DFT results

Compound	Symmetry	Functional	Longest center-to-vertex distance in the Si coordination polyhedron [angstrom]
orthorhombic Ca₃SiO	Pnma	DFT-HSE06	3.570